Calculated properties

We ran HSE06 on a vacant gallium site in monoclinic BiGaIr₂S₆ in No. 11 and found that its transition level above valence band (0/-1) is 0.22 eV, its transition level below conduction band (0/-1) is 1.42 eV, its transition level above valence band (-1/-2) is 0.80 eV, its transition level below conduction band (-1/-2) is 0.85 eV, its transition level above valence band (-2/-3) is 1.10 eV and its transition level below conduction band (-2/-3) is 0.54 eV.
We ran r²SCAN on monoclinic Ba$_3$Cu$_2$Er$_2$O$_{10}$Pt in C2/m and found that its rms displacement at 298 K (Cu, a) is 0.069 Å, its rms displacement at 298 K (Cu, b) is 0.069 Å, its rms displacement at 298 K (Cu, c) is 0.072 Å, its rms displacement at 298 K (Pt, a) is 0.056 Å, its rms displacement at 298 K (Pt, b) is 0.059 Å and its rms displacement at 298 K (Pt, c) is 0.053 Å.
We ran r²SCAN on Ca2SnIrO6 in P21/c and found that its Neel temperature is 37 K, its mean field temperature is 45 K, its Curie Weiss temperature is -17 K, its magnon bandwidth is 29 meV and its fastest magnon speed is 12 km/s.
When the 193Ir Mössbauer effect in tetragonal CoIrSc$_2$ in P4/mmm is calculated with r²SCAN, the isomer shift against Ir metal (Ir) is 1.34 mm/s.